La6RuRh2Pd (R3) / r2SCAN / interband ε2 (3 eV) 16 / interband ε2 (5 eV) 6.3
AuIn6Bi2 (P2/m) / r2SCAN+rVV10 / interband ε2 (3 eV) 14 / interband ε2 (5 eV) 3.2
MgIrZn4 (P6/mmm) / r2SCAN / interband ε2 (0.5 eV) 33 / interband ε2 (0.75 eV) 35 / interband ε2 (1 eV) 30 / interband ε2 (1.25 eV) 31 / interband ε2 (1.5 eV) 24 / interband ε2 (2 eV) 17
YAu2Bi (Fm-3m) / r2SCAN / interband ε2 (0.5 eV) 97 / interband ε2 (0.75 eV) 76 / interband ε2 (1 eV) 48 / interband ε2 (1.25 eV) 37 / interband ε2 (1.5 eV) 24 / interband ε2 (2 eV) 22
Sr2Pd2Zn (Immm) / r2SCAN / interband ε2 (3 eV) 6.1 / interband ε2 (5 eV) 3.8
HfMn2B2 (I4/mmm) / r2SCAN / interband ε2 (0.5 eV) 25 / interband ε2 (0.75 eV) 26 / interband ε2 (1 eV) 41 / interband ε2 (1.25 eV) 25 / interband ε2 (1.5 eV) 24 / interband ε2 (2 eV) 27
Cs3Tl2I2Br5 (I4/mmm) / r2SCAN+rVV10 / interband ε2 (0.5 eV) 7.3 / interband ε2 (0.75 eV) 2.1 / interband ε2 (1 eV) 0.00 / interband ε2 (1.25 eV) 0.00 / interband ε2 (1.5 eV) 0.08 / interband ε2 (2 eV) 1.6
Sc6GeS4 (Cmcm) / r2SCAN / interband ε2 (3 eV) 5.7 / interband ε2 (5 eV) 5.9
CaSi2 (P63mc) / r2SCAN / interband ε2 (0.5 eV) 0.36 / interband ε2 (0.75 eV) 0.02 / interband ε2 (1 eV) 1.2 / interband ε2 (1.25 eV) 3.2 / interband ε2 (1.5 eV) 4.4 / interband ε2 (2 eV) 7.9
Sr2Cu4AlSi3 (P-4m2) / r2SCAN / interband ε2 (0.5 eV) 48 / interband ε2 (0.75 eV) 28 / interband ε2 (1 eV) 16 / interband ε2 (1.25 eV) 16 / interband ε2 (1.5 eV) 14 / interband ε2 (2 eV) 11
Y4PtIn (F-43m) / r2SCAN / interband ε2 (0.5 eV) 57 / interband ε2 (0.75 eV) 36 / interband ε2 (1 eV) 29 / interband ε2 (1.25 eV) 29 / interband ε2 (1.5 eV) 23 / interband ε2 (2 eV) 18
Ti2W (P-3m1) / r2SCAN / interband ε2 (3 eV) 17 / interband ε2 (5 eV) 13
Sr4Pt4Si (P42/n) / r2SCAN / interband ε2 (0.5 eV) 51 / interband ε2 (0.75 eV) 42 / interband ε2 (1 eV) 24 / interband ε2 (1.25 eV) 22 / interband ε2 (1.5 eV) 16 / interband ε2 (2 eV) 11
LaTiPt2Zn (I-4m2) / r2SCAN / interband ε2 (0.5 eV) 77 / interband ε2 (0.75 eV) 55 / interband ε2 (1 eV) 33 / interband ε2 (1.25 eV) 21 / interband ε2 (1.5 eV) 19 / interband ε2 (2 eV) 19
BaPtZnSn2 (P4/nmm) / r2SCAN / interband ε2 (0.5 eV) 44 / interband ε2 (0.75 eV) 29 / interband ε2 (1 eV) 29 / interband ε2 (1.25 eV) 18 / interband ε2 (1.5 eV) 16 / interband ε2 (2 eV) 15
Ca3Pd4Bi2 (C2/m) / r2SCAN / interband ε2 (0.5 eV) 18 / interband ε2 (0.75 eV) 26 / interband ε2 (1 eV) 25 / interband ε2 (1.25 eV) 26 / interband ε2 (1.5 eV) 25 / interband ε2 (2 eV) 16
NdAg2In (Fm-3m) / r2SCAN / interband ε2 (0.5 eV) 21 / interband ε2 (0.75 eV) 29 / interband ε2 (1 eV) 24 / interband ε2 (1.25 eV) 19 / interband ε2 (1.5 eV) 17 / interband ε2 (2 eV) 23
ZrNb4Mo (C2/m) / r2SCAN / interband ε2 (3 eV) 19 / interband ε2 (5 eV) 16
Sc6Mg2CS (Fm-3m) / r2SCAN / interband ε2 (3 eV) 9.5 / interband ε2 (5 eV) 7.3
CsCl-type TmSb / r2SCAN+rVV10 / interband ε2 (0.5 eV) 93 / interband ε2 (0.75 eV) 44 / interband ε2 (1 eV) 18 / interband ε2 (1.25 eV) 9.1 / interband ε2 (1.5 eV) 6.4 / interband ε2 (2 eV) 5.2
MoMn4Ru (F-43m) / r2SCAN / interband ε2 (3 eV) 27 / interband ε2 (5 eV) 11
SrPt4Zn8 (I4/mmm) / r2SCAN / interband ε2 (0.5 eV) 109 / interband ε2 (0.75 eV) 50 / interband ε2 (1 eV) 30 / interband ε2 (1.25 eV) 18 / interband ε2 (1.5 eV) 16 / interband ε2 (2 eV) 7.9
Ta2Cr3Si (R-3m) / r2SCAN / interband ε2 (3 eV) 19 / interband ε2 (5 eV) 12
Sr3Mg7Pd4 (C2/m) / r2SCAN / interband ε2 (0.5 eV) 101 / interband ε2 (0.75 eV) 51 / interband ε2 (1 eV) 36 / interband ε2 (1.25 eV) 26 / interband ε2 (1.5 eV) 18 / interband ε2 (2 eV) 9.2
AuZr6N4 (Cmcm) / r2SCAN / interband ε2 (0.5 eV) 84 / interband ε2 (0.75 eV) 51 / interband ε2 (1 eV) 37 / interband ε2 (1.25 eV) 27 / interband ε2 (1.5 eV) 23 / interband ε2 (2 eV) 17
MgZrTi (P4/nmm) / r2SCAN / interband ε2 (3 eV) 14 / interband ε2 (5 eV) 4.2
Y3HfBi5 (P63/mcm) / r2SCAN+rVV10 / interband ε2 (0.5 eV) 22 / interband ε2 (0.75 eV) 30 / interband ε2 (1 eV) 28 / interband ε2 (1.25 eV) 23 / interband ε2 (1.5 eV) 27 / interband ε2 (2 eV) 26
Sr2Pt4In3Bi (P-4m2) / r2SCAN / interband ε2 (3 eV) 6.4 / interband ε2 (5 eV) 6.8
ScNiBN (P4/nmm) / r2SCAN / interband ε2 (0.5 eV) 18 / interband ε2 (0.75 eV) 8.7 / interband ε2 (1 eV) 6.6 / interband ε2 (1.25 eV) 11 / interband ε2 (1.5 eV) 12 / interband ε2 (2 eV) 7.1
Ca2MgAu2 (C2/m) / r2SCAN / interband ε2 (0.5 eV) 86 / interband ε2 (0.75 eV) 49 / interband ε2 (1 eV) 31 / interband ε2 (1.25 eV) 25 / interband ε2 (1.5 eV) 18 / interband ε2 (2 eV) 8.8
AgAu3Ga2 (C2/c) / r2SCAN / interband ε2 (3 eV) 8.6 / interband ε2 (5 eV) 4.6
TiTa2NbC4 (P2/m) / r2SCAN / interband ε2 (3 eV) 8.0 / interband ε2 (5 eV) 12